Simulation summary

hybrid DFT (HSE06) gives the tetragonal Ca1 Mg1 Y2 (110) surface [P4/mmm] (thickness t = 5.3 Å) a calculated band gap of 0.00 eV.
evGW0@r2SCAN predicts that orthorhombic Ge1 O8 Si1 Sn2 [Imm2] has a calculated band gap of 4.12 eV.
DFT (r2SCAN) predicts that tetragonal Gd1 Pb1 [P4/mmm] has a calculated band gap of 0.00 eV.
DFT (r2SCAN) gives triclinic F5 Ge4 O29 Y14 [P1] a calculated band gap of 0.67 eV.
HSE06+D3 gives Ca3Cr2Si3O12 [Ia-3d] a calculated band gap of 5.46 eV.
DFT (PBEsol) predicts that tetragonal Ag1 F5 H1 Sb1 [I4mm] has a calculated band gap of 1.60 eV.
hybrid DFT (HSE06) gives HfZrO4 [Pm] (3 + 3 superlattice) a calculated band gap of 5.27 eV.
PBEsol+DMFT predicts that BaSr3Co2Pd2N2 [Fmmm] has a calculated band gap of 0.00 eV.
DFT (PBEsol) gives CrIr2Co [Pmmn] a calculated band gap of 0.00 eV.
hybrid DFT (HSE06) gives cubic Al8 F48 In1 K8 Na7 Rb8 [Fm-3m] a calculated band gap of 5.53 eV.
HSE06+D3 predicts that cubic tetrafluorogermane [I-43m] (under an applied pressure of 4 GPa) has a calculated band gap of 7.78 eV.
hybrid DFT (HSE06) predicts that rhombohedral Co8 Sc1 Zr3 [R3m] has a calculated band gap of 0.00 eV.